Computed values

| formula | symmetry | functional | remark | result |
|---|---|---|---|---|
| Ti3AuIn2 | #123 | MACE-MPA-0 (machine-learned potential) | - | cell volume (Z = 1) 110.7 Å³; volume per atom 18.46 Å³ |
| CuNa2SbI6 | P4/m | PBE | - | volume of the unit cell (10 atoms) 376.6 Å³ |
| Zr3ON | #148 | r²SCAN | - | unit cell volume (hexagonal axes) 432.6 Å³; number of atoms in the cell 30 |
| CsAgYBr5 | #15 | r²SCAN+rVV10 | - | unit cell volume (Z = 4) 1147 Å³; volume per atom 35.83 Å³ |
| CsRbNa2SeS | Pm | r²SCAN | - | unit cell volume 368.7 Å³; number of atoms in the cell 12 |
| Ta2NbVN4 | P4mm | PBEsol | not the ground state; doubtful | volume of the conventional unit cell 80.55 Å³; number of formula units Z 1; volume per atom 10.07 Å³ |
| CsRbGeF4 | #62 | r²SCAN+rVV10 | - | cell volume 577.6 Å³; number of atoms in the cell 28; volume per atom 20.63 Å³ |
| Sn2Ge5Si | #156 | MS2 | - | unit-cell volume (8 atoms) 203.5 Å³ |
| Zn12SiGe5O24 | #1 | r²SCAN | - | conventional cell volume 551.4 Å³; number of atoms in the cell 42 |
| TaWMoSi6 | #42 | TM | - | volume of the conventional unit cell 490.5 Å³; number of atoms in the cell 36; volume per atom 13.62 Å³ |
| MgY2GaO | P4/mmm | r²SCAN | - | unit cell volume 95.05 Å³; number of atoms in the cell 5 |
| Ge2S5 | #12 | HSE06 | - | unit cell volume 347.1 Å³; number of atoms in the cell 14 |
| YbAuCd | Pnma | r²SCAN | - | conventional cell volume 274.2 Å³; number of formula units Z 4 |
| Sr2CaIn2As4 | #12 | r²SCAN | - | unit cell volume (18 atoms) 527.7 Å³ |
| FeCo4Pt6Ni | Pmm2 | EAM (force field) | - | unit-cell volume 153.9 Å³; number of atoms in the cell 12 |
| spinel zinc gallate | - | BEEF-vdW | - | volume of the unit cell 611.0 Å³; number of formula units Z 8 |
| Ni2O(SO4) | C2/m | r²SCAN | - | unit cell volume (Z = 4) 382.7 Å³; volume per atom 11.96 Å³ |
| FeNiP2Br2 | #6 | r²SCAN | doubtful: it relaxed to a cell whose proportions differ from the given one's by over 8% | cell volume V 109.4 Å³; number of atoms in the cell 6 |
| MgCd4Hg3Te8 | #156 | N12 | - | unit cell volume 556.3 Å³; number of atoms in the cell 16 |
| KSrFeBr5 | C2/c | r²SCAN+U+rVV10 | - | unit cell volume 1139 Å³; number of formula units Z 4; volume per atom 35.60 Å³ |
| MgZnO2 | #156 | rigid-ion Morse (force field) | - | cell volume V 47.37 Å³; number of formula units Z 1; volume per atom 11.84 Å³ |
| Mg2NiP2 | #71 | r²SCAN+rVV10 | - | cell volume V 164.5 Å³; number of formula units Z 2; volume per atom 16.45 Å³ |
| AgPd3Zn2Si4 | C2 | PET-OMAD-S (machine-learned potential) | - | unit cell volume 322.1 Å³; number of atoms in the cell 20 |
| K8SnPbI12 | #10 | PET-OMat-S+D3(BJ) (machine-learned potential) | - | unit cell volume (Z = 1) 886.0 Å³ |